First-principles data

Co4BeSi8 in Cmmm by r²SCAN -> magnetic moment 0.00 μB/formula unit
In3PS3 in Pmn21 by r²SCAN -> magnetic moment 0.00 μB/formula unit
Bi2TiO5 in P4mm by optB86b-vdW -> net moment 0.00 μB/formula unit
InGa2AlSb4 in P-42m by r2SCAN+rVV10 -> net moment per formula unit 0.00 μB
NaSi5BO12 in P21 by r2SCAN+rVV10 -> magnetic moment 0.00 μB per formula unit
MnCN2 in P-6m2 by r²SCAN -> magnetic moment 0.00 μB per formula unit
MgZn2WO6 in R3 by r²SCAN -> total magnetic moment per formula unit 0.00 μB
CsAgCl3 in I4/mmm by r²SCAN -> total magnetic moment 0.00 μB per formula unit